First-principles data

1. LiMnF3 (Pm-3m): HSEsol magnetic moment 0.00 μB/formula unit
2. HfZrOs2 (Fm-3m): r2SCAN meta-GGA magnetic moment 0.00 μB per formula unit
3. tetragonal HgIn$_2$SnS$_6$ (I4$_1$/amd): r²SCAN+rVV10 magnetic moment 0.00 μB per formula unit
4. trigonal Ag$_2$CeBr$_6$ (P$\bar{3}$1m): r²SCAN+rVV10 total magnetic moment 0.00 μB/formula unit
5. orthorhombic Mn$_2$CrTe$_4$ (Imma): r²SCAN+rVV10 magnetic moment per formula unit 12.00 μB
6. RbMnAs (P4/nmm): BEEF-vdW net moment 0.00 μB/formula unit
7. MnCoAgSn (F-43m): DFT (PBEsol) (remark: another spin order may be lower) net magnetic moment 4.26 μB per formula unit
8. rhombohedral K$_2$PbBi$_3$ (R$\bar{3}$m): r2SCAN meta-GGA total magnetic moment per formula unit 0.00 μB
9. triclinic LiB$_2$O$_3$ (P$\bar{1}$): r2SCAN meta-GGA total magnetic moment 0.00 μB per formula unit
10. Na2MnInCl6 (R3): r²SCAN+U+rVV10 net magnetic moment 4.01 μB/formula unit
11. orthorhombic LaMg$_3$As$_3$ (Pnnm): r²SCAN+rVV10 total spin moment per formula unit 0.00 μB
12. trigonal Zr$_3$C$_2$N (P$\bar{3}$m1): r2SCAN meta-GGA total spin moment 0.00 μB per formula unit
13. YHfSn (P4/nmm): r2SCAN meta-GGA (remark: the magnetic order is undecided) net magnetic moment 0.07 μB per formula unit
14. rhombohedral LiV$_3$O$_6$ (R3): r2SCAN meta-GGA total magnetic moment 4.0 μB/formula unit
15. monoclinic RbNaCoMnSe$_3$ (C2/c): r2SCAN meta-GGA (remark: the magnetic order is undecided) total spin moment 2.00 μB per formula unit
16. Ni2Sb (P4/nmm): r2SCAN meta-GGA total spin moment 0.00 μB per formula unit
17. monoclinic Ba$_3$Al$_{12}$S$_{20}$ (P2$_1$): r2SCAN meta-GGA total magnetic moment per formula unit 0.00 μB
18. MnCo3Ge2 (P-3m1): r2SCAN meta-GGA total spin moment per formula unit 6.19 μB
19. orthorhombic V$_8$WGe (Amm2): r2SCAN meta-GGA net moment per formula unit 0.00 μB
20. trigonal Ba$_9$Ca$_{17}$ZnO$_{27}$ (P3m1): r²SCAN0 magnetic moment 0.00 μB per formula unit
21. tetragonal Ni$_5$Pd$_2$Zn (I4/mmm): r2SCAN meta-GGA (remark: another spin order may be lower) net magnetic moment 3.20 μB per formula unit
22. CuMnScSe3 (P21/m): r2SCAN meta-GGA magnetic moment per formula unit 0.00 μB
23. LuMgTiH7 (Pm): r²SCAN+rVV10 total spin moment 0.02 μB per formula unit
24. Ca3Mo2O7 (Cc): r²SCAN+U+rVV10 total spin moment 0.00 μB per formula unit
25. cubic Ba$_3$ZnS$_4$ (I$\bar{4}$3m): r2SCAN meta-GGA net moment 0.00 μB/formula unit
26. monoclinic cadmium tetraphosphide (P2$_1$/c): r2SCAN meta-GGA total spin moment 0.00 μB per formula unit
27. Ti11Mn8SnH8 (C2/m): r2SCAN meta-GGA magnetic moment 11.67 μB per formula unit
28. EuSc2O4I (P4/mmm): HSE06 hybrid DFT (remark: another spin order may be lower) total spin moment 6.0 μB per formula unit
29. tetragonal CuInSnSe$_4$ (I$\bar{4}$): r²SCAN+rVV10 total magnetic moment per formula unit 0.00 μB
30. SrRhO3 (Imma): r2SCAN meta-GGA net magnetic moment 1.0 μB/formula unit
31. tetragonal LiBe$_2$AlTe$_4$ (I$\bar{4}$2m): r²SCAN+rVV10 net moment per formula unit 0.00 μB
32. Pr2CuGaO6 (P21/c): r2SCAN meta-GGA (remark: 4f moments left out) total magnetic moment 0.00 μB/formula unit